Calculated properties

CrSbS₄ (space group C2/m), at T = 600 K | r2SCAN+rVV10 | 3rd-order/2nd-order force ratio in percent for thermal displacements with classical statistics 22 | percentage of the inverse lifetime of heat-carrying phonons due to four-phonon collisions 8 | 100 × κC/(κP + κC) 1
grossular garnet Ca₃Al₂Si₃O₁₂ | HSE06 | calculated smallest direct gap 7.13 eV
Sr₂Nb₂O₇ (strontium pyroniobate) (space group Cmcm), n-type carriers | HSE06+SOC | 600 K Seebeck coefficient when doped to 1e+18 carriers per cubic centimeter -572 uV/K | 600 K Seebeck coefficient when doped to 1e+19 carriers per cubic centimeter -375 uV/K | 600 K Seebeck coefficient when doped to 1e+20 carriers per cubic centimeter -189 uV/K | 600 K Seebeck coefficient when doped to 1e+21 carriers per cubic centimeter -78 uV/K
BaCaCuS₃ (space group C2/m) | r²SCAN | calculated bandgap 0.00 eV
NiSn(SO₄)₂ (space group C2/m) | r2SCAN+U | zz component of the Ni electric-field-gradient tensor in its principal axis system -2.20 ×10²¹ V/m² | (Vxx − Vyy)/Vzz at the Ni site 0.11 | magnitude of the Ni quadrupole coupling constant 8.61 MHz | highest ν_NQR(Ni) 4.32 MHz | zz component of the Sn electric-field-gradient tensor in its principal axis system -7.69 ×10²¹ V/m² | (Vxx − Vyy)/Vzz at the Sn site 0.06
Na₂Al₂SnO₆ (space group P3̄1m) | r2SCAN shifted to the HSE06 gap | static index of refraction (electronic only) 1.68 | ion-clamped dielectric constant 2.82 | refractive index at 589 nm 1.70 | zero-frequency electronic birefringence Δn(0) 0.061 | optical anisotropy Δn (589 nm) 0.065 | Abbe number 54
Na₃DyTm₂S₆ (space group C2/m) | r²SCAN | formation energy -2.15 eV atom⁻¹
ordered Ba₀.₅Ca₀.₅Au₂Sn (space group R3̄m) | r²SCAN | Fermi-level density of states g(EF) in the presence of SOC 0.44 per eV per atom